chalcopyrite ZnSnN2 (I-42d), C on N's site, in equilibrium with the phases into which the crystal would decompose
functional: r2SCAN with HSE06 band edges
ΔE$_{f}$(q = +3) with the Fermi energy at the VBM: 3.32 eV
ΔE$_{f}$(q = +2) with the Fermi energy at the VBM: 2.34 eV
ΔE$_{f}$(q = 0) with the Fermi energy at the VBM: 3.15 eV
ΔE$_{f}$(q = -1) with the Fermi energy at the VBM: 4.20 eV

Cu2MgSiTeSe3 (Cm), N on Se's site, site 2a at 0.89 0 0.74, in the growth that favours it most
functional: r2SCAN with HSE06 band edges
remark: further charges may be stable
ΔE$_{f}$(q = 0) with the Fermi energy at the VBM: 2.67 eV
ΔE$_{f}$(q = -1) with the Fermi energy at the VBM: 3.19 eV